Computed values

We ran r2SCAN on NaNdO2 (I41/amd) (at 300 K) and found that its third-order anharmonic force in classically sampled thermal configurations as a percent of the harmonic force is 17, its percentage contribution of four-phonon processes to the scattering of heat-carrying phonons is 21 and its tunnelling contribution as a percentage of thermal conductivity is 6. We ran r²SCAN+rVV10 on NbTeSe<sub>2</sub> (P2/m, monoclinic) and found that its Nb 4d projected DOS at the Fermi level (states/eV per Nb atom) is 1.01, its Te 5s projected DOS at the Fermi level (states/eV per Te atom) is 0.014, its Te 5p projected DOS at the Fermi level (states/eV per Te atom) is 0.59 and its Se 4p projected DOS at the Fermi level (states/eV per Se atom) is 0.20. When Sr<sub>2</sub>ScAlO<sub>5</sub> (Ima2, orthorhombic) (temp. 300 K) is calculated with r2SCAN, the phonon thermal conductivity along the a axis is 2.3 W/(m·K), the κ<sub>L</sub>,b is 2.6 W/(m·K) and the c-axis phonon thermal conductivity k<sub>ph</sub> is 3.6 W/(m·K). When La4CAs (C2/c) is calculated with r2SCAN, the carbon electric field gradient (V<sub>zz</sub>) is -0.56 ×10²¹ V/m², the EFG asymmetry (C) is 0.60, the arsenic electric field gradient (V<sub>zz</sub>) is -2.89 ×10²¹ V/m², the EFG asymmetry (As) is 0.87, the magnitude of the As quadrupole coupling constant is 21.7 MHz and the highest nuclear quadrupole resonance frequency of arsenic is 12.1 MHz. When Heusler Co<sub>2</sub>MnGa ((111)-plane biaxial strain: +2%) is calculated with HSE06 (remark: doubtful), the lowest zone-centre optic mode frequency (negative when imaginary) is 160.6 cm-1. When CrAs<sub>2</sub>Se<sub>6</sub> (R3, rhombohedral) is calculated with PBEsol+DMFT, the largest screened d-shell local moment in the paramagnetic phase is 3.015 μ_B and the maximum instantaneous local moment of a d shell is 3.289 μ_B. When Ta<sub>2</sub>ZnC (P6<sub>3</sub>/mmc, hexagonal) is calculated with r²SCAN, intrinsic part, bands filled at 300 K, the σ<sub>SH</sub> (r2SCAN) is -778 ħ/e S/cm and the SHC for spin along the spin-current direction (r2SCAN) is 121 ħ/e S/cm. We ran r²SCAN+rVV10 on Zr5Ge2Sb2 (Cmce) and found that its magnetic moment per atom is 0.0 μB per atom. We ran PBEsol on Cu<sub>2</sub>ScInW<sub>4</sub>O<sub>16</sub> (C2, monoclinic) and found that its longitudinal wave velocity of the polycrystalline aggregate is 5.133 km/s, its polycrystalline transverse sound velocity is 2.579 km/s and its elastic Debye temperature θ<sub>D</sub> is 383.2 K. We ran PBEsol on the (100) surface of LaPtAuSi2 (P4/nmm) (8.6 Å film) and found that its theoretical bandgap energy is 0.0 eV. When MnPuF<sub>6</sub> (Fm-3m, cubic) is calculated with r²SCAN+U, the μ<sub>0M</sub> is 0.68 T. We ran HSE06 + SOC on conduction-band electrons in CuSbS<sub>3</sub> (R-3, rhombohedral) and found that its maximum power factor per unit relaxation time (PF/τ) at 300 K is 5.1 ×10¹⁰ W/(m K² s), its maximum power factor per unit relaxation time (PF/τ) at 600 K is 13 ×10¹⁰ W/(m K² s) and its maximum power factor per unit relaxation time (PF/τ) at 900 K is 21 ×10¹⁰ W/(m K² s).